formula	space group	functional	result
CuAgIn2S4	#82	r2SCAN+SOC	volume of the unit cell (Z = 2) 365.0 Å³
orthorhombic DyFeO3	-	DFT-r2SCAN	volume of the unit cell (Z = 4) 223.4 Å³
Cu3AgP8	#1	DFT-r2SCAN	volume of the unit cell (12 atoms) 201.1 Å³
SrPdTl	#189	DFT-PBEsol	volume of the unit cell (9 atoms) 221.4 Å³
Cd2Be4Se3Te3	P3m1	PET-OMat-S (machine-learned potential)	volume of the unit cell 287.3 Å³; number of formula units Z 1
RuIr	#164	SCAN	volume of the unit cell 53.95 Å³; number of atoms in the cell 4
GdInGa2O6	#8	DFT-PBE	volume of the unit cell (20 atoms) 259.9 Å³; volume per atom 13.00 Å³
BaNiF6	R-3m	r2SCAN+U	volume of the unit cell (hexagonal axes, Z = 3) 328.3 Å³
Cs2Ge2TeSeS4	#1	DFT-r2SCAN	volume of the unit cell 356.8 Å³; number of formula units Z 1
P4S9	#14	r2SCAN+D4	volume of the unit cell (52 atoms) 1313 Å³
ZrNbN2	#187	PET-MAD-S 1.6 (machine-learned potential)	volume of the unit cell (Z = 1) 45.23 Å³
Ca2Sc2CSb2	I4/mmm	r2SCAN+rVV10	volume of the unit cell 325.5 Å³; number of formula units Z 2; volume per atom 23.25 Å³
Cu2AuIn	#123	DFT (LDA)	volume of the unit cell 58.45 Å³; number of atoms in the cell 4; volume per atom 14.61 Å³
CaZnSiP2Te	R3m	DFT-r2SCAN	volume of the unit cell (hexagonal axes) 408.6 Å³; number of atoms in the cell 18
Cs3K3Te2SSe3	#146	DFT-PBEsol	volume of the unit cell (hexagonal axes, 36 atoms) 1451 Å³
EuAuAl	Pnma	DFT-r2SCAN	volume of the unit cell 268.1 Å³; number of formula units Z 4
MgZnGe2O6	Cm	DFT-PBE	volume of the unit cell (20 atoms) 230.3 Å³
LiInO2	#156	PET-OMAD-S (machine-learned potential)	volume of the unit cell 47.09 Å³; number of atoms in the cell 4
Ga8N7Sb	#121	PET-OMat-S (machine-learned potential)	volume of the unit cell (Z = 2) 432.1 Å³; volume per atom 13.50 Å³
NiMo2O6	#136	r2SCAN+U	volume of the unit cell 197.3 Å³; number of atoms in the cell 18; volume per atom 10.96 Å³
hcp In	#194	TPSS	volume of the unit cell (2 atoms) 52.79 Å³; volume per atom 26.40 Å³
Y4Au5In	#123	DFT-r2SCAN	volume of the unit cell 225.4 Å³; number of formula units Z 1
Mg3B4O	#166	DFT-r2SCAN	volume of the unit cell (hexagonal axes, Z = 3) 228.5 Å³
K5LiSb2	#166	optB86b-vdW	volume of the unit cell (hexagonal axes) 887.0 Å³; number of formula units Z 3